Simulation summary

Compound	Space group	Case	Functional	Result
Hg4CdSe2Te3	#44	(010) biaxial strain, ε = -0.5%	r²SCAN	maximum first-shell bond length around mercury 2.831 angstrom; relative change in the (010) interplanar spacing 0.484 %
CdHgSSe	#46	-	r²SCAN	maximum first-shell bond length around mercury 2.665 angstrom